r2SCAN meta-GGA gives CuAu$_{6}$In in Amm2 a reflectance (450 nm) of 53 %, a reflectance (550 nm) of 63 %, a reflectance (633 nm) of 75 % and a reflectance (650 nm) of 77 %.
r2SCAN meta-GGA predicts that Hf$_{3}$Cu in Pm$\bar{3}$n has a reflectance (450 nm) of 57 %, a reflectance (550 nm) of 66 %, a reflectance (633 nm) of 66 % and a reflectance (650 nm) of 66 %.
r2SCAN meta-GGA gives Sc2Ru2Ga in Immm a reflectance (450 nm) of 53 %, a reflectance (550 nm) of 54 %, a reflectance (633 nm) of 52 % and a reflectance (650 nm) of 52 %.
r2SCAN meta-GGA predicts that Ti$_{4}$CuZn$_{5}$ in P4/mmm has a reflectance (450 nm) of 50 %, a reflectance (550 nm) of 49 %, a reflectance (633 nm) of 51 % and a reflectance (650 nm) of 52 %.
r2SCAN meta-GGA gives Ni4B3 in Pnma a reflectance (450 nm) of 52 %, a reflectance (550 nm) of 57 %, a reflectance (633 nm) of 59 % and a reflectance (650 nm) of 59 %.
r²SCAN+rVV10 predicts that YScSbTe in R3m has a reflectance (450 nm) of 35 %, a reflectance (550 nm) of 37 %, a reflectance (633 nm) of 35 % and a reflectance (650 nm) of 35 %.
r2SCAN meta-GGA gives TmAgSn in P$\bar{6}$2m a reflectance (450 nm) of 51 %, a reflectance (550 nm) of 50 %, a reflectance (633 nm) of 48 % and a reflectance (650 nm) of 48 %.
r²SCAN+rVV10 predicts that CuNb$_{2}$Se$_{4}$ in P3m1 has a reflectance (450 nm) of 43 %, a reflectance (550 nm) of 39 %, a reflectance (633 nm) of 36 % and a reflectance (650 nm) of 37 %.
r2SCAN meta-GGA predicts that tetragonal NbVPt6 in P4/mmm, no. 123 has a reflectance (450 nm) of 63 %, a reflectance (550 nm) of 59 %, a reflectance (633 nm) of 60 % and a reflectance (650 nm) of 60 %.
r2SCAN meta-GGA gives ThNiSiH in P3m1 a reflectance (450 nm) of 46 %, a reflectance (550 nm) of 44 %, a reflectance (633 nm) of 40 % and a reflectance (650 nm) of 40 %.
r2SCAN meta-GGA gives La$_{4}$Cu$_{2}$Sn$_{5}$ in C2/m a reflectance (450 nm) of 50 %, a reflectance (550 nm) of 54 %, a reflectance (633 nm) of 53 % and a reflectance (650 nm) of 53 %.
r2SCAN meta-GGA gives La$_{5}$RhAu$_{2}$ in Pbam a reflectance (450 nm) of 50 %, a reflectance (550 nm) of 58 %, a reflectance (633 nm) of 61 % and a reflectance (650 nm) of 62 %.
r2SCAN meta-GGA predicts that ordered SrAg$_{3}$Ga$_{0.5}$Al$_{0.5}$ in C2/m has a reflectance (450 nm) of 66 %, a reflectance (550 nm) of 68 %, a reflectance (633 nm) of 68 % and a reflectance (650 nm) of 68 %.
r2SCAN meta-GGA gives Ca$_{3}$Mg$_{2}$Cu$_{7}$ in R$\bar{3}$m a reflectance (450 nm) of 55 %, a reflectance (550 nm) of 69 %, a reflectance (633 nm) of 77 % and a reflectance (650 nm) of 78 %.